Simulation summary

* Sc₂PdRh (#123): vdW-DF-cx cell volume V (Z = 1) 67.48 Å³
* LaSc₃ (#65): HSE cell volume V 223.2 Å³, number of formula units Z 2, volume per atom 27.90 Å³
* B2 TiAu (Pm-3m): DFT-LDA (remark: doubtful) cell volume V 32.52 Å³, number of atoms in the cell 2
* TaVO₅ (#14): r2SCAN+U+rVV10 cell volume V (Z = 8) 887.0 Å³
* InGa₃Al₂P₆ (#8): GGA-PBE cell volume V 521.5 Å³, number of formula units Z 2
* Y3PTe2 (P-3m1): MS2 cell volume V (6 atoms) 159.8 Å³
* BaZrN2 (I-42d): GGA-PBEsol cell volume V (16 atoms) 303.7 Å³
* K3YRh2Te6 (C2/m): r2SCAN+rVV10 cell volume V 723.1 Å³, number of formula units Z 2, volume per atom 30.13 Å³
* Si₂Bi₂O (#139): PBE+D3(BJ) cell volume V (10 atoms) 297.7 Å³
* In₂Al₂PSb₃ (#160): r²SCAN cell volume V (hexagonal axes) 715.7 Å³, number of formula units Z 3
* Ac₂CdOsO₈ (#2): r²SCAN cell volume V (12 atoms) 172.8 Å³
* YbBiO2 (R-3m): MACE-MPA-0 (machine-learned potential) cell volume V (hexagonal axes) 218.5 Å³, number of atoms in the cell 12, volume per atom 18.20 Å³